formula	symmetry	theory	magnetic moment [μB/formula unit]
Co₈Ge	R3̄, No. 148	r²SCAN	14.81